Cu₂KMnO₆ (space group R-3) by r2SCAN+U => unit cell volume (hexagonal axes) 413.1 Å³, number of atoms in the cell 30, volume per atom 13.77 Å³
Cl₈Cs₃K₄Rb (space group R-3m) by r2SCAN+rVV10 => unit cell volume (hexagonal axes) 1671 Å³, number of formula units Z 3, volume per atom 34.82 Å³
O₃SrTi (space group P6₃/mmc) by DFT (r2SCAN) => unit cell volume 369.9 Å³, number of formula units Z 6, volume per atom 12.33 Å³
F₅HfIn (space group Imm2) by DFT (r2SCAN) => unit cell volume 298.2 Å³, number of atoms in the cell 14, volume per atom 21.30 Å³
AuBiNaRb (space group Ama2) by DFT-PBEsol => unit cell volume 523.8 Å³, number of formula units Z 4
NaNO3 (space group C2221) by DFT (r2SCAN) => unit cell volume (20 atoms) 259.4 Å³, volume per atom 12.97 Å³
Ag₂AlTe₄Zn (space group C2) by r2SCAN+D4 => unit cell volume (Z = 2) 477.6 Å³, volume per atom 29.85 Å³
La₅O₉Y (space group P3m1) by DFT-PBE => unit cell volume 242.0 Å³, number of formula units Z 1
NaScSe₂ (space group P6₃/mmc) by DFT (r2SCAN) => unit cell volume (8 atoms) 186.2 Å³, volume per atom 23.27 Å³
NaO₆RuSnSr (space group P2₁) by hybrid DFT (HSE06) => unit cell volume 241.0 Å³, number of atoms in the cell 20, volume per atom 12.05 Å³
CdCuO₄Pd (space group Imma) by DFT (r2SCAN) => unit cell volume 337.4 Å³, number of formula units Z 4
As₂O₆U (space group C2/m) by HSE06+D3(BJ) => unit cell volume 244.4 Å³, number of atoms in the cell 18
AuMgZn₂ (space group I-4m2) by DFT (r2SCAN) => unit cell volume (Z = 2) 127.1 Å³
Al₃MoRu₄ (space group P4/mmm) by DFT (r2SCAN) => unit cell volume (Z = 1) 109.1 Å³, volume per atom 13.64 Å³
MgLa3Y2 (space group P4/mmm) by AM05+U => unit cell volume (6 atoms) 193.7 Å³
Li₃PuRh₂S₆ (space group C2/m) by DFT (r2SCAN) => unit cell volume 410.4 Å³, number of atoms in the cell 24
Ni₄Si₄Ti₃ (space group Immm) by DFT-PBEsol => unit cell volume 278.6 Å³, number of formula units Z 2
NTi (space group P-6m2) by SevenNet-l3i5 (machine-learned potential) => unit cell volume (2 atoms) 19.82 Å³
Cd₆MgMnS₄Se₄ (space group P2/m) by DFT (r2SCAN) => unit cell volume 336.6 Å³, number of formula units Z 1, volume per atom 21.04 Å³
HfNbO₄ (space group P-42₁m) by DFT-PBEsol => unit cell volume 145.3 Å³, number of atoms in the cell 12
LaO₅Pd₂Y (space group Pm) by SevenNet-0 (machine-learned potential) => unit cell volume (Z = 2) 244.6 Å³
O₆V₂Zr (space group Cm) by r2SCAN+U => unit cell volume 203.2 Å³, number of formula units Z 2
Ruddlesden-Popper O₄SnSr₂ (space group I4/mmm) by rigid-ion Morse (force field) => unit cell volume 210.4 Å³, number of formula units Z 2, volume per atom 15.03 Å³
Be₂S₃Zn (space group P-4m2) by hybrid DFT (HSE06) => unit cell volume (Z = 2) 192.8 Å³, volume per atom 16.07 Å³